Simulation summary

At the r2SCAN+rVV10 level, a Rb2S(111) (Fm-3m)/Ge(111) (Fd-3m) junction, coincidence cell 3 shows a work of separation (WoS) of 0.323 J/m², a d_min (film–substrate) of 3.55 Å and an interface dipole of -2.13 eV.
According to r2SCAN, PaPt2Zn (R-3m, No. 166) has a CIELAB lightness L* of 78, an a* (CIELAB colour) of 0.00, a CIE b* of 1 and a chroma in the CIE L*a*b* colour space of 1.
At the r2SCAN level, La3PdAu3 (Imm2, No. 44) shows a Fermi-level density of states of 0.73 per eV per atom.
According to r2SCAN, K2CdBrCl3 (Cm, No. 8) has a ΔEf of -1.8 eV per atom.
According to r2SCAN+U, Zr2MoO6 (P-1) has a Mo magnetic moment of 1.15 μ_B.
At the r2SCAN level, Sc4GaGeN (Cmcm) shows an absorptance averaged over the solar spectrum in the opaque limit of 50 %, a VLT (10 nm film) of 33 %, a spectral width of the indefinite-permittivity range of 0.00 eV and a mean ε2 over 800–2500 nm (interband only, no Drude term) of 25.
At the r2SCAN level, Ti4Pd2In5 (P2/m, No. 10) shows a dNN(Ti–Pd) of 2.67 Å, a dNN(Pd–In) of 2.79 Å and a dNN(Ti–In) of 2.94 Å.
According to r2SCAN+rVV10, a Si2CN4(100) (Aea2)/FeCo(110) (Pm-3m) junction (remark: an idealized interface; this method failed its lab check) has an inverse areal capacitance of the interface with ions held fixed of -2.8 m²/F and an interface contribution to EOT (frozen ions) of -1.0 Å.
At the Boltzmann transport at a constant relaxation time (r2SCAN's bands fitted to HSE06's, with spin-orbit coupling) level, TlIn5S7 (P21/m, No. 11) (temperature: 900, bands: hse06, doping: 19) shows a S (ne = 10¹⁹ cm⁻³, T = 900 K, constant τ) of -418 uV/K, a conductivity effective mass m*c for 10¹⁹ cm⁻³ n-type doping at 900 K of 0.53 m0, an electron Fermi-surface complexity factor (carrier density 10¹⁹ cm⁻³, T = 900 K) of 2.0, an n-type PF_max (900 K, τ = 10 fs) of 32.4 μW/(cm K²), a doping-optimised n-type power factor along the most favourable axis at 900 K for a 10 fs scattering time of 56.2 μW/(cm K²) and a ratio of the maximum n-type power factor along the best axis to the worst-axis power factor at the same carrier concentration and 900 K of 9.6.
At the r2SCAN+rVV10 level, P63/mmc Mg(0001) on Aem2 Ta3S2(010) shows a work of separation (WoS) of 0.64 J/m², a d_min (film–substrate) of 2.43 Å and a contact potential difference of -1.09 eV.
At the r2SCAN level, NiRh3Ir (P-1) shows a net magnetization of 0.3 μB per atom.
According to r2SCAN+rVV10 with HSE06 band edges, Sr3P4(010) (Fdd2) on a Pb2O3(10-2) (P21/c) substrate has a valence band lineup (Sr3P4 measured from Pb2O3) of 0.70 eV and a conduction band lineup (Sr3P4 measured from Pb2O3) of 0.22 eV.
According to WC, KAuCl4 (P21/c, No. 14) (+2.4% [010] uniaxial strain) has an electron band mass of 0.97 m0.
According to r2SCAN with spin–orbit coupling, Co2GaGe (P4/mmm, No. 123) has a magnetic anisotropy constant K of -0.15 MJ/m³, a magnetocrystalline anisotropy energy of -0.022 meV per magnetic atom and a magnetic polarization J (spin only) of 0.36 T.
At the r2SCAN+rVV10 level, C24H24CuN6O14S2 (P-1, No. 2) shows an electron DOS effective mass of 10 m0, an effective conduction band density of states (300 K) of 8e+20 per cm³, a splitting between the lowest CB and the next like-spin CB of 0.36 eV, an E_CBM(opposite spin) − E_CBM of 0.38 eV, an effective hole mass for density of states calculations of 11 m0 and a valence band effective density of states Nv at 300 K of 8.9e+20 per cm³.
At the PBEsol level, CoNi4 (I4/mmm) shows a net magnetization of 0.8 μB per atom.